At the r2SCAN level, Ag2AuSnS4 in I-42m, tetragonal shows a DOS(EF) of 0.71 per eV per atom.
According to r2SCAN, δ2-MoN has a DOS(EF) of 0.45 per eV per atom.
At the r2SCAN level, La2Ni2Ga in C2/c shows a DOS(EF) of 0.68 per eV per atom.
According to r2SCAN, Ti4NbBi4 in I4/m, tetragonal has a DOS(EF) of 0.66 per eV per atom.
According to r2SCAN, Sc6Sb3TeSe2 in C2/m, monoclinic has a DOS(EF) of 0.49 per eV per atom.
According to r2SCAN, Zr2Mn3Fe in C2, monoclinic has a DOS(EF) of 0.98 per eV per atom.
According to r2SCAN, LaCuAuIn in F-43m, cubic has a DOS(EF) of 0.37 per eV per atom.
At the r2SCAN level, HfTiZn2 in P4/mmm shows a DOS(EF) of 0.24 per eV per atom.
At the r2SCAN+rVV10 level, TiBi in P4/nmm, tetragonal shows a DOS(EF) of 0.67 per eV per atom.
At the r2SCAN level, YRh5InAs2 in P4/mmm, tetragonal shows a DOS(EF) of 0.54 per eV per atom.
According to r2SCAN+rVV10, Y2Bi in P4/nmm, tetragonal has a DOS(EF) of 0.61 per eV per atom.
At the r2SCAN level, V6Ni7 in R-3m, rhombohedral shows a DOS(EF) of 0.96 per eV per atom.